{"formula": "TiNiIn5", "sg": "P4/mmm", "xc": "GGA-PBEsol", "density of states within about 0.2 eV of the Fermi energy [states/eV per atom]": 0.621, "VRH shear modulus G [GPa]": 20.65, "Hill-averaged Young's modulus [GPa]": 57.29, "single-crystal elastic constant C11 [GPa]": 126.4, "single-crystal elastic constant C12 [GPa]": 46.45, "single-crystal elastic constant C13 [GPa]": 77.28}
{"formula": "GaGe2Sb(1 1 0)", "sg": "I-42d", "case": "10.4 Å thin film", "xc": "PBEsol+D3(BJ)", "density of states within about 0.2 eV of the Fermi energy [states/eV per atom]": 0.170}
{"formula": "Sn2Ge5C", "sg": "Cmm2", "case": "ε_biax = -0.8% in the (100) plane", "xc": "r2SCAN meta-GGA", "density of states within about 0.2 eV of the Fermi energy [states/eV per atom]": 0.094, "strain energy [meV per atom]": 1.397, "mean biaxial stress (tension positive) [GPa]": -1.275}
{"formula": "WRu2Zn", "sg": "Fm-3m", "xc": "r2SCAN+SOC", "density of states within about 0.2 eV of the Fermi energy [states/eV per atom]": 0.131}